Calculated properties

At the DFT (r2SCAN) level, CeTiGe (P4/nmm) shows a total magnetic moment of 2.54 μB per formula unit. At the PBE+U level, KAgFeO₂ (Cccm) shows a total magnetic moment of 0.00 μB per formula unit.